Computed values

[PET-OMat-S (machine-learned potential)] FeCo4Ga3 (space group P4/mmm), Ni substituting for Fe, 1 in 4: ΔE_sub = 0.47 eV
[DFT (r2SCAN)] NaGe3P3 (space group Pmc21): phonon cut-off frequency ν_max = 400 cm⁻¹, ⟨ωph⟩ = 219 cm⁻¹, Debye temp. (from avg. phonon frequency) = 420 K, largest phonon DOS gap = 72 cm⁻¹, vibrational energy at 0 K = 40.8 meV per atom, isochoric specific heat capacity (298 K) = 0.468 J/(g K)
[CAM-B3LYP+SOC] AgCuCdSiTe4 (space group I-4), -1% biaxial strain in the (110) plane: atomic volume = 30.0 Å3/atom
[DFT (r2SCAN)] GaCu₄Y (space group Cmmm): energy liberated by reaction with solid Al = 0.71 eV per Al atom, first-stage gravimetric Al uptake capacity = 8.7 %
[DFT (r2SCAN)] Sc₂CaS₄ (space group Pnma): lattice vibrational free energy at 50 K = 40 meV per atom, lattice vibrational free energy at 100 K = 38 meV per atom, lattice vibrational free energy at 200 K = 25 meV per atom, lattice vibrational free energy at 298 K = 1 meV per atom, lattice vibrational free energy at 600 K = -112 meV per atom, lattice vibrational free energy at 1000 K = -321 meV per atom
[r2SCAN+rVV10] glassy Ga₀.₃Se₀.₇ (remark: a learned potential made the glass): volumetric mass density = 4.59 g/cm3
[HSE06 with spin–orbit coupling] tetragonal AuCsI₃ perovskite (space group I4/mmm), valence-band holes: highest power factor normalised by the relaxation time at room temperature = 18 ×10¹⁰ W/(m K² s), highest power factor normalised by the relaxation time at 600 K = 39 ×10¹⁰ W/(m K² s), highest power factor normalised by the relaxation time at 900 K = 57 ×10¹⁰ W/(m K² s)
[DFT (r2SCAN)] Co₇Mn (space group Im-3m): heat of formation = -0.07 eV per atom
[DFT (PBEsol)] Al₂AgAu₂Sr, film with its surfaces parallel to the (11-20) planes, with a thickness of about 9 Å: computed energy gap = 0.00 eV
[DFT (r2SCAN)] Al₂LaSr₂O₇ (space group I4/mmm): magnitude of CQ(La) = 4.56 MHz, max. NQR freq. (La) = 0.978 MHz, electric field gradient Vzz at Al = -0.23 ×10²¹ V/m², ηQ(Al) = 0.00, magnitude of CQ(Al) = 0.829 MHz, max. NQR freq. (Al) = 0.249 MHz
[DFT (r2SCAN)] CaY3Rh4 (space group P4/mmm): bulk modulus = 106 GPa
[DFT (r2SCAN)] Mo₂CSi (space group Pmm2): heat of formation = -0.01 eV per atom
[Boltzmann equation in PET-MAD, on a structure that the potential relaxed and DFT didn't] V₃Mg₃SrTlO₁₂ (space group C2/c), temperature: 300: off-diagonal fraction κOD/κL at room temperature (phonon Boltzmann transport, MLFF) = 38.86 %, relative weight of the four-phonon channel in the scattering of phonons that carry heat, from MLIP-based Boltzmann transport at room temperature = 6.0 %, MFP below which phonons contribute 50% of κ_lat at room temperature (ML potential, BTE) = 4.3 nm, lattice thermal conductivity along the a axis at room temperature from the Boltzmann transport equation with a machine learning interatomic potential = 1.49 W/(m K), MLIP-BTE κl ∥ b at room temperature = 1.23 W/(m K), lattice thermal conductivity along [001] at room temperature obtained by solving the BTE with MLIP force constants = 1.95 W/(m K)
[DFT (r2SCAN)] AuGeTeO₆ (space group C2/c): size of the spin moment per gold atom with spin-orbit interaction included = 0.46 Bohr magnetons
[DFT (r2SCAN)] AuNi₄Hf (space group F-43m): atomic volume = 12.8 Å3/atom
[r2SCAN+rVV10] Sc₂Sr₂Sb₂S (space group I4/mmm), 121Sb Mössbauer effect: isomeric shift of Sb referred to InSb = 1.51 mm/s, electric quadrupole interaction parameter eQV_zz for antimony = 0.90 mm/s, electric field gradient Vzz at Sb = -2.06 ×10²¹ V/m², ηQ(Sb) = 0.00
[hybrid DFT (HSE06)] Mo₂KO₂Cl₆ (space group C2/m): magnitude of the largest Mo magnetic moment within atomic spheres = 0.78 Bohr magnetons, magnitude of the largest O magnetic moment within atomic spheres = 0.15 Bohr magnetons
[r2SCAN+rVV10] ReH₆Cl₁₂ (space group P-1): electron m* at 3° relative to the a axis = 3.7 m0, effective electron mass at 9° to the c direction = 33 m0
[PBEsol with spin–orbit coupling] Pd3Te2 (space group Cmcm): median phonon energy weighted by contribution to the resistivity at 77 K = 8.4 meV
[r2SCAN with spin–orbit coupling] delafossite RhCuO₂ (space group R-3m), electrons in the conduction band (remark: The undoped crystal's own electrons and holes change the coefficient by 10 μV/K or more up to 10¹⁹ per cm³ at 900 K, and the second set's often at heavier doping and lower temperature too. Those values hang on the gap, and on giving electrons and holes the same relaxation time. r2SCAN usually makes a gap too narrow. HSE06 gives these bands a gap of 2.26 eV): highest power factor normalised by the relaxation time at room temperature = 21 ×10¹⁰ W/(m K² s), highest power factor normalised by the relaxation time at 600 K = 56 ×10¹⁰ W/(m K² s), highest power factor normalised by the relaxation time at 900 K = 98 ×10¹⁰ W/(m K² s)
[PET-OMat (a learned potential that was trained on PBE), at its own relaxed structure and not DFT's] AuCd-type PtMo: heat of formation = -0.34 eV per atom
[DFT (PBEsol)] RhMnTiHf (space group P4mm) (remark: without LO-TO splitting): highest-frequency Γ mode without LO–TO splitting = 322 cm⁻¹
[DFT (r2SCAN)] Hg3SnH4 (space group P-1): reflectance at a wavelength of 450 nm = 57 %, reflectance at a wavelength of 550 nm = 55 %, reflectance at a wavelength of 633 nm = 72 %, reflectance at a wavelength of 650 nm = 73 %
[DFT (r2SCAN)] AlPd₃La₂Ge₄ (space group P-4m2): reflectance at a wavelength of 450 nm = 48 %, reflectance at a wavelength of 550 nm = 49 %, reflectance at a wavelength of 633 nm = 46 %, reflectance at a wavelength of 650 nm = 46 %